We ran DFT-r2SCAN on orthorhombic PtAuInBi [Pmm2] and found that its unit cell volume (Z = 2) is 182.2 Å³.
We ran DFT-r2SCAN on trigonal Co6NiTa2Si2 [P3m1] and found that its conventional cell volume (Z = 1) is 131.2 Å³.
We ran DFT-PBEsol on tetragonal Zn3In [I4/mmm] and found that its unit cell volume is 269.8 Å³ and its number of atoms in the cell is 16.
When orthorhombic Ba2Zn2F9 [Pnma] is calculated with DFT-r2SCAN, the volume of the conventional unit cell (52 atoms) is 735.8 Å³ and the volume per atom is 14.15 Å³.
When orthorhombic BaSrCu6O8 [Immm] is calculated with MACE-MPA-0 (machine-learned potential), the volume of the conventional unit cell is 473.1 Å³ and the number of formula units Z is 2.
When Ti4Co5Ni [P4/mmm] is calculated with EAM (force field) (remark: doubtful: it relaxed to a cell whose proportions differ from the given one's by over 8%), the volume of the unit cell (10 atoms) is 135.3 Å³.
We ran r2SCAN+rVV10 on CdSc2Se4 [Fd-3m] and found that its unit-cell volume is 1418 Å³, its number of formula units Z is 8 and its volume per atom is 25.32 Å³.
We ran DFT-PBEsol on tetragonal La2Mn2O3Se2 [I4/mmm] and found that its unit-cell volume (18 atoms) is 308.0 Å³.